DFT results

non-SCC DFTB (tight binding) gives c-BN (biaxially strained by +1% in the (001) plane) a total energy per atom referenced to zero strain of 2.684 meV per atom and an average in-plane stress (σxx + σyy)/2 (tensile > 0) of 6.632 GPa.